Calculated properties

Task: estimate the HSE06 with spin–orbit coupling result for InP/In0.4375Al0.125Ga0.4375As on InP(001).
Answer: conduction-band edge of In₀.₄₃₇₅Al₀.₁₂₅Ga₀.₄₃₇₅As above that of InP -0.142 eV, valence-band edge of InP above that of In₀.₄₃₇₅Al₀.₁₂₅Ga₀.₄₃₇₅As -0.405 eV, calculated Eg(InP) 1.384 eV and calculated Eg(In₀.₄₃₇₅Al₀.₁₂₅Ga₀.₄₃₇₅As) 0.837 eV

Q: What does HSE06 with spin–orbit coupling give for GaSb/In0.4375Al0.3125Ga0.25As0.75Sb0.25 on GaSb(001)?
A: The conduction-band edge of In₀.₄₃₇₅Al₀.₃₁₂₅Ga₀.₂₅As₀.₇₅Sb₀.₂₅ above that of GaSb is -0.396 eV, the valence-band edge of GaSb above that of In₀.₄₃₇₅Al₀.₃₁₂₅Ga₀.₂₅As₀.₇₅Sb₀.₂₅ is 0.423 eV, the calculated Eg(GaSb) is 0.589 eV and the calculated Eg(In₀.₄₃₇₅Al₀.₃₁₂₅Ga₀.₂₅As₀.₇₅Sb₀.₂₅) is 0.615 eV.

Task: estimate the a dielectric-dependent hybrid with spin–orbit coupling result for the β-Al₀.₅Ga₁.₅O₃/β-Al₁.₅In₀.₂₅Ga₀.₂₅O₃ heterojunction (substrate: β-Ga₂O₃(001)).
Answer: conduction-band edge of β-Al₁.₅In₀.₂₅Ga₀.₂₅O₃ above that of β-Al₀.₅Ga₁.₅O₃ 0.520 eV, calculated Eg(β-Al₀.₅Ga₁.₅O₃) 5.391 eV and calculated Eg(β-Al₁.₅In₀.₂₅Ga₀.₂₅O₃) 6.210 eV

Task: estimate the a dielectric-dependent hybrid with spin–orbit coupling result for the β-Al₀.₅In₀.₅GaO₃/β-In₀.₂₅Ga₁.₇₅O₃ heterojunction (substrate: β-In₀.₂₅Ga₁.₇₅O₃(001)).
Answer: conduction-band edge of β-In₀.₂₅Ga₁.₇₅O₃ above that of β-Al₀.₅In₀.₅GaO₃ -0.160 eV, calculated Eg(β-Al₀.₅In₀.₅GaO₃) 4.718 eV and calculated Eg(β-In₀.₂₅Ga₁.₇₅O₃) 4.739 eV

Q: What does HSE06 with spin–orbit coupling give for the Si₀.₀₃₁₂₅Ge₀.₉₆₈₇₅/Si₀.₉₃₇₅Sn₀.₀₆₂₅ heterojunction (substrate: Si(001))?
A: The conduction-band edge of Si₀.₉₃₇₅Sn₀.₀₆₂₅ above that of Si₀.₀₃₁₂₅Ge₀.₉₆₈₇₅ is -0.399 eV, the valence-band edge of Si₀.₀₃₁₂₅Ge₀.₉₆₈₇₅ above that of Si₀.₉₃₇₅Sn₀.₀₆₂₅ is 0.762 eV, the calculated Eg(Si₀.₀₃₁₂₅Ge₀.₉₆₈₇₅) is 0.483 eV and the calculated Eg(Si₀.₉₃₇₅Sn₀.₀₆₂₅) is 0.846 eV.

Q: What does HSE06 with spin–orbit coupling give for the In₀.₂₅Al₀.₅Ga₀.₂₅N/GaN heterojunction (substrate: GaN(0001))?
A: The conduction-band edge of GaN above that of In₀.₂₅Al₀.₅Ga₀.₂₅N is 0.135 eV and the calculated Eg(GaN) is 3.22 eV.

Q: What does HSE06 with spin–orbit coupling give for the In₀.₀₆₂₅Al₀.₉₃₇₅P/GaP heterojunction (substrate: GaP(001))?
A: The conduction-band edge of GaP above that of In₀.₀₆₂₅Al₀.₉₃₇₅P is 0.560 eV, the valence-band edge of In₀.₀₆₂₅Al₀.₉₃₇₅P above that of GaP is -0.491 eV, the calculated Eg(In₀.₀₆₂₅Al₀.₉₃₇₅P) is 2.150 eV and the calculated Eg(GaP) is 2.218 eV.

Q: What does HSE06 with spin–orbit coupling give for the ZnTe/CdS heterojunction (substrate: InP(001))?
A: The conduction-band edge of CdS above that of ZnTe is -1.46 eV, the valence-band edge of ZnTe above that of CdS is 1.54 eV, the calculated Eg(ZnTe) is 2.02 eV and the calculated Eg(CdS) is 2.09 eV.